Within HSE06 hybrid DFT, TiAgGe2 in P4/nmm is found to have a cell volume V (8 atoms) of 131.8 Å³. rhombohedral CuO2Sc was studied in r2SCAN meta-GGA, where its cell volume V (hexagonal axes) equals 152.5 Å³ and its number of atoms in the cell equals 12. Ba3CrN3 in Cmcm was studied in r2SCAN meta-GGA, where its unit cell volume equals 587.8 Å³ and its number of atoms in the cell equals 28. Si4Ti2V3 in P2_1/c was studied in r2SCAN meta-GGA, where its conventional cell volume (18 atoms) equals 246.5 Å³. NbRbSe4Tl2 in I-42m was studied in PET-OMat-S (machine-learned potential), where its unit cell volume (Z = 2) equals 551.4 Å³ and its volume per atom equals 34.46 Å³. Al3Er3Pd2Si in P-62m was studied in GGA-PBE, where its conventional cell volume (Z = 1) equals 177.3 Å³. Within PET-MAD-S 1.6 (machine-learned potential), AsBe4K4P3 in Imm2 is found to have a unit-cell volume of 508.7 Å³ and a number of atoms in the cell of 24. Within rSCAN, Ag2MgZn in Fm-3m is found to have a cell volume (16 atoms) of 264.2 Å³. Within r2SCAN meta-GGA, Nb3Ag2 in Fmmm is found to have a conventional cell volume (20 atoms) of 353.7 Å³. AlSnTa in Imma was studied in WC, where its unit cell volume (Z = 4) equals 270.9 Å³. Within GGA-PBEsol, C3Cr2Ti2 in R3m is found to have a volume of the unit cell (hexagonal axes) of 209.1 Å³ and a number of formula units Z of 3. Within r2SCAN+rVV10, Au2Cl6Te in C2/m is found to have a unit cell volume (18 atoms) of 535.7 Å³. BiSSbTe2 in C2/m was studied in SevenNet-l3i5+D3(BJ) (machine-learned potential), where its conventional cell volume (20 atoms) equals 614.8 Å³. RbScGeBr6 in P312 was studied in LAK, where its volume of the conventional unit cell (9 atoms) equals 323.7 Å³. GaNTi2 in R-3m was studied in GGA-PBEsol, where its cell volume (hexagonal axes, Z = 3) equals 152.3 Å³. Within PW91, HfO4Zr in P-4m2 is found to have a conventional cell volume (6 atoms) of 68.74 Å³ and a volume per atom of 11.46 Å³. Within revPBE, NbO10Ta2V in Pm is found to have a unit cell volume of 179.7 Å³ and a number of formula units Z of 1. TaMoCS in P3m1 was studied in AM05, where its unit cell volume equals 50.02 Å³ and its number of atoms in the cell equals 4. Within HSE06 hybrid DFT, Ce2Ir3PdSi4 in P-4m2 (remark: doubtful) is found to have a cell volume V (Z = 1) of 173.5 Å³. CuNaO6V2 in C2/c was studied in r2SCAN meta-GGA, where its volume of the conventional unit cell equals 533.2 Å³, its number of atoms in the cell equals 40 and its volume per atom equals 13.33 Å³. Within r2SCAN+U, CoFeO6Sb in P-31c is found to have a volume of the unit cell (18 atoms) of 184.5 Å³. Within r2SCAN+SOC, PtY3Zn2 in P-3m1 is found to have a unit-cell volume of 131.4 Å³ and a number of formula units Z of 1. Within r2SCAN meta-GGA, AlTbTc in Imma is found to have a conventional cell volume (Z = 4) of 225.6 Å³. Within r2SCAN meta-GGA, Ag6SnZn6 in Immm is found to have a volume of the unit cell of 431.3 Å³, a number of formula units Z of 2 and a volume per atom of 16.59 Å³. Within r2SCAN meta-GGA, CuO7P2Pd in C2/c is found to have a unit cell volume (Z = 4) of 535.5 Å³. Within SevenNet-l3i5 (machine-learned potential), HgMgO2 in R3m is found to have a cell volume V (hexagonal axes) of 183.8 Å³ and a number of atoms in the cell of 12. CdInLiSe3 in P1 was studied in TPSSh, where its volume of the unit cell (Z = 1) equals 164.1 Å³. Within optPBE-vdW, AuCaIr in Imma is found to have a unit-cell volume of 238.7 Å³, a number of atoms in the cell of 12 and a volume per atom of 19.89 Å³. Within r2SCAN meta-GGA, O7PbSm2Zr in Pmm2 is found to have a unit cell volume of 616.0 Å³, a number of formula units Z of 4 and a volume per atom of 14.00 Å³. YZn3 in Pm-3m was studied in rev-vdW-DF2, where its conventional cell volume equals 76.05 Å³, its number of formula units Z equals 1 and its volume per atom equals 19.01 Å³. Within PBE+D3(BJ), cubic perovskite AgF3Mg in Pm-3m is found to have a unit cell volume of 61.14 Å³ and a number of formula units Z of 1. Within CHGNet 0.3.0 (machine-learned potential), L12 Ag3Mg is found to have a volume of the unit cell (Z = 1) of 72.54 Å³.